DFT results

holmium monosulfide (100) on a silver phosphate (100) substrate was studied in r2SCAN+rVV10 with HSE06 band edges (remark: this method failed a lab check: a barrier's change between two metals on one substrate; 4f levels left out), where its n-type Schottky barrier height equals 0.272 eV and its p-type Schottky barrier height equals 1.50 eV.
Within r²SCAN, magnesium niobate (P21/c) is found to have an isochoric specific heat capacity (298 K) of 0.539 kJ/(kg K).
Na2PaNpO6 (P21/c) was studied in r²SCAN, where its hole mass along the b-axis equals 4.8 m0, its hole effective mass at 25 degrees from the direction perpendicular to the bc plane equals 6.0 m0 and its hole effective mass at 5° from [10−1] equals 40 m0.
Within EAM (force field), Co3Ag2Al (C2/m) is found to have a Voigt–Reuss–Hill shear modulus of 42.88 GPa, a Young's modulus (Voigt–Reuss–Hill average) of 116.8 GPa, a Poisson's ratio (Voigt–Reuss–Hill average) of 0.361, a longitudinal acoustic velocity (polycrystalline average) of 4.911 km s⁻¹, a transverse sound velocity vt of the polycrystalline aggregate of 2.287 km s⁻¹ and a θD^el of 316.9 K.
CaCrSi2O6 (Pbca) was studied in HSE, where its highest Cr on-site moment magnitude within atom-centered spheres equals 3.10 μ_B.
Cr6CN3 (R3) was studied in GGA-PBEsol, where its formation energy from the elements equals -0.46 eV atom⁻¹.
Within r²SCAN, HfVSi (I4/mmm) is found to have a magnetic moment per atom of 0.00 μB per atom.
Within r²SCAN, Ba3Ru4Ga4 (I-43m) is found to have an imaginary part of the interband dielectric function at 3 eV of 12 and an imaginary part of the interband dielectric function at 5 eV of 6.0.